First-principles data

When CsK2CeF6 (R3) is calculated with r2SCAN+U, the width of the fully spin-polarized energy window below the VBM is 4.58 eV and the width of the fully spin-polarized energy window above the CBM is 0.11 eV.

When cubic Fr2TaBr6 (Fm-3m, #225) is calculated with r2SCAN+rVV10, the width of the fully spin-polarized energy window below the VBM is 2.30 eV and the width of the fully spin-polarized energy window above the CBM is 0.41 eV.

When tetragonal MgNbMoO6 (P42nm, #102) is calculated with r2SCAN+U, the width of the fully spin-polarized energy window below the VBM is 0.82 eV and the width of the fully spin-polarized energy window above the CBM is 0.45 eV.

When monoclinic SrBe2MnF8 (C2/m, #12) is calculated with r2SCAN+U, the width of the fully spin-polarized energy window below the VBM is 2.59 eV and the width of the fully spin-polarized energy window above the CBM is 0.23 eV.